First-principles data

Formula & Space group & Method & Result & measured \\
\hline
Rb$_4$KNp$_3$O$_{12}$ & I4/mmm & r2SCAN+U & E_above_hull 0.0 meV/atom; mass density 6.31 g/cc & - \\
3R-NbS$_2$ & R3m & r2SCAN+rVV10 & E_above_hull 0.0 meV/atom; mass density 4.40 g/cc & density = 4.4 g/cm³ (rhombohedral, 298 K) \\
Na4CoRh3O8 & R-3m & r2SCAN+U & E_above_hull 7 meV/atom; mass density 5.87 g/cc & - \\
FrGaH$_4$ & P4$_2$/nmc & r2SCAN meta-GGA & E_above_hull 0.0 meV/atom; mass density 3.84 g/cc; formation energy with SOC -0.250 eV/atom & - \\
Sn$_3$(BF$_4$)F$_5$ & P2$_1$/c & r2SCAN+rVV10 & E_above_hull 0.0 meV/atom; cohesion energy 4.57 eV/atom; mass density 4.56 g/cc; formation energy with SOC -2.661 eV/atom & - \\
Li$_2$PbGeTe$_4$ & Cm & r2SCAN+rVV10 & E_above_hull 36 meV/atom; cohesion energy 3.10 eV/atom; mass density 5.55 g/cc; formation energy with SOC -0.524 eV/atom & - \\
K$_2$Cu$_3$ZrF$_{12}$ & C2 & r2SCAN+U & E_above_hull 59 meV/atom; mass density 3.28 g/cc & - \\
Mo$_2$NCl$_7$ & P$\bar{1}$ & r2SCAN+U+rVV10 & E_above_hull 229 meV/atom; mass density 2.93 g/cc & - \\